* ordered Sr0.5Ca0.5O (P-3m1), 3 + 3 superlattice: MACE-MPA-0+D3(BJ) (machine-learned potential) volume 15.4 Å³ per atom
* BaMn3(BO3)4 (R32): r2SCAN+U magnetisation 0.61 T, spin polarisation at Fermi level 100 %
* YPd2Au6 (C2/m): r²SCAN mean Bader charge (Y) 1.82 e, mean Bader charge (Pd) -0.17 e, mean Bader charge (Au) -0.25 e
* MgAu2Sn (Pm): SevenNet-l3i5 (machine-learned potential) (remark: doubtful) volume 20.9 Å³ per atom
* CsCu2IBrCl (P2_1/m): r2SCAN+rVV10 quadrupole coupling size (Cl) 16.6 MHz, highest NQR line (Cl) 9.27 MHz
* Tl3La2NdSe6 (C2/m): r2SCAN+rVV10 (remark: 4f levels left out) energy above hull 0.0 meV/atom, density 6.68 g/cm³, formation energy with spin-orbit coupling -1.592 eV/atom
* Zr3Pd4Sb4 (P1): GGA-PBEsol density of states within about 0.4 eV of the Fermi level 0.363 states/eV per atom
* Sc3Si (Pnma): r²SCAN largest spin moment within a sphere 0.34 μB, best other order less best altermagnet -26 meV per magnetic atom
* ZrPtAl (P-62m): PBEsol + SOC superconducting gap 0.33 meV, gap spread 66 %, London penetration depth 89 nm, coherence length 110 nm, Sommerfeld coefficient with phonon enhancement 7.3 mJ/(K² mol of formula units), states of both spins at Fermi level 0.64 per eV per atom
* C2H4N8O2Zn (C2/c): r2SCAN+rVV10 shear modulus 10.5 GPa, Young's modulus 28.9 GPa, Poisson ratio 0.37, density 2.39 g/cm³, hydrostatic bulk modulus 27.6 GPa, universal anisotropy index 13
* ScSb3Se3Te3 (Pm): PBE0 calculated smallest direct gap 1.558 eV
* Zr6AuSb2 (P-62m): r²SCAN electrons per atom (filled shells, Zr 4d) 3.2, band centre from the Fermi level (filled shells, Zr 4d) -1.65 eV, electrons per atom (filled shells, Au 5d) 9.3, band centre from the Fermi level (filled shells, Au 5d) -5.79 eV, electrons per atom (filled shells, Sb 5s) 1.5, band centre from the Fermi level (filled shells, Sb 5s) -10.22 eV
* ordered Ti0.5Zr0.5Cu (P4mm), on the lattice of HfZrCu2: MACE-MPA-0 (machine-learned potential) lowest optical phonon at the zone centre (negative if imaginary) 121.2 cm⁻¹
* TiV2Mn (Immm), (100) surface, 7.3 Å film: BEEF-vdW (remark: doubtful: it includes the strain energy of another functional's geometry) surface energy 2.57 J/m²
* Sc2Re2BC2 (P1): vdW-DF-cx (remark: doubtful: it includes the strain energy of another functional's geometry) formation energy -0.46 eV per atom
* K2SnAsH (P21/m): r2SCAN + SOC r2SCAN gap with the coupling 0.91 eV
* Zn2Si2AsP3 (C2): HSE calculated band gap 1.87 eV
* Au3ZnGa2 (Pmmn): r²SCAN (remark: metallic, and in good metals electrons carry most of the heat) bulk over shear modulus 2.78, longitudinal sound speed 3.38 km/s, transverse sound speed 1.67 km/s, mean sound speed 1.87 km/s, Debye temperature 217 K, minimum lattice thermal conductivity 0.57 W/(m K)
* Na2CrF4 (P21/c), at 300 K: r2SCAN+U lattice thermal conductivity within one 100 nm grain (a) 1.9 W/(m K), lattice thermal conductivity within one 100 nm grain (b) 1.6 W/(m K), lattice thermal conductivity within one 100 nm grain (c) 1.7 W/(m K)
* Ca2Zn3InGa4 (P-4m2): r²SCAN absorption of a small sphere in water (400 to 700 nm) 11 μm²/μm³, absorption of a small sphere in water (700 to 1350 nm) 5.3 μm²/μm³
* Ag2TeI8 (C2/m): r2SCAN+rVV10 field gradient Vzz (Ag) 11.1 ×10²¹ V/m², field gradient's asymmetry (Ag) 0.19, field gradient Vzz (Te) -5.39 ×10²¹ V/m², field gradient's asymmetry (Te) 0.35
* Mo3Mg (Pm-3n): MS-B86bl volume 15.8 Å³ per atom
* rock-salt rubidium fluoride, rubidium vacancy hopping, -1 charge state: r²SCAN migration barrier (one hop, over the shortest distance, 3.99 Å) 0.69 eV
* NiAs-type manganese monotelluride: r²SCAN bulk over shear modulus 2.16, longitudinal sound speed 3.76 km/s, transverse sound speed 2.01 km/s, mean sound speed 2.24 km/s, Debye temperature 230 K, minimum lattice thermal conductivity 0.51 W/(m K); vs measured: longitudinal speed of sound 3.42 km/s (hexagonal, 82 K, in 40 kOe magnetic field), transverse speed of sound 1.83 km/s (hexagonal, 81 K, in 40 kOe magnetic field), Debye temperature 166 K (calorimetric, from heat capacity at 80 to 100 K)